Computed values

1. TiCo6Ge3Si3 (P3m1): RPBE total spin moment 0.48 μB per formula unit